Computed values

Task: estimate the optPBE-vdW result for monoclinic C<sub>16</sub>H<sub>6</sub>F<sub>4</sub>N<sub>2</sub>O<sub>2</sub> (space group P2<sub>1</sub>/c) (under an applied pressure of 2 GPa) (remark: doubtful).
Answer: harmonic average of the effective mass of holes over crystal directions 4.098 m0

Q: What does r²SCAN+rVV10 give for CsKLi4Sb2 (space group Pmm2)?
A: The nearest-neighbour spacing d(Li–Li) is 2.77 angstrom, the Li–Sb nearest-neighbor distance is 2.79 angstrom, the Cs–Li nearest-neighbor distance is 3.57 angstrom and the K–Li nearest-neighbor distance is 3.57 angstrom.

Task: estimate the DFT-r2SCAN result for orthorhombic Eu<sub>4</sub>Ge<sub>4</sub>O<sub>11</sub> (space group Cmm2).
Answer: average Eu Bader charge 1.77 e, average Ge Bader charge 2.00 e and average O Bader charge -1.37 e

Q: What does DFT-r2SCAN give for IrNi2MgB (space group P4/mmm) (on the lattice of IrNi2InB)?
A: The magnetic moment per atom is 0.0 Bohr magnetons per atom.

Q: What does DFT-r2SCAN give for tetragonal BaAuAlGe<sub>2</sub> (space group I4mm)?
A: The interband contribution to ε<sub>2</sub> at 3 eV is 12 and the interband contribution to ε<sub>2</sub> at 5 eV is 6.9.

Task: estimate the r²SCAN+rVV10 result for Pm-3m Ni<sub>3</sub>Si(110) on a Pnma SrCaSn(100) substrate.
Answer: minimum distance across the interface d<sub>min</sub> 2.59 angstrom and interfacial dipole energy 2.46 eV

Q: What does r²SCAN+rVV10 shifted to the HSE06 gap give for Sr5Ca3Te8 (space group R-3m)?
A: The RI at 589 nm (polarization ⊥ c) is 2.54 and the refractive index n<sub>c</sub> at 589 nm is 2.55.

Q: What does DFT-r2SCAN give for Mn2Ni3Zn (space group P4/mmm)?
A: The density of states at the Fermi level is 0.34 per eV per atom.

Q: What does DFT-r2SCAN give for TbCu4Au (space group F-43m)?
A: The average volume per atom is 15 Å3/atom.

Q: What does DFT-r2SCAN give for alpha-ZnP<sub>2</sub>O<sub>6</sub> (absolute temperature 600 K)?
A: The grain-interior phonon thermal conductivity parallel to a at 100 nm grain size is 1.5 W/m·K, the b-axis κ<sub>ph</sub> within one 100 nm crystallite is 1.4 W/m·K and the κ<sub>L</sub> ∥ c (within one 100 nm grain) is 4.2 W/m·K.

Q: What does PBE0 give for the W<sub>Hf</sub>–V<sub>Hf</sub> complex in ordered Hf<sub>0.5</sub>Zr<sub>0.5</sub>O<sub>2</sub> (space group Pc) (ordered arrangement of the alloy atoms) (remark: W_Hf–v_Hf(-5) may not be converged; W_Hf–v_Hf can rearrange into a lower defect; v_Hf can rearrange into a lower defect; a level of W_Hf–v_Hf may be missing)?
A: The complex binding energy for (W<sub>Hf</sub>-V<sub>Hf</sub>)<sup>5-</sup> formed from W<sub>Hf</sub><sup>1-</sup> + V<sub>Hf</sub><sup>4-</sup> (energy released on pairing) is -0.35 eV.

Q: What does DFT-r2SCAN give for orthorhombic Sr<sub>2</sub>GaSn<sub>6</sub> (space group Amm2)?
A: The interband contribution to ε<sub>2</sub> at 3 eV is 13 and the interband contribution to ε<sub>2</sub> at 5 eV is 5.1.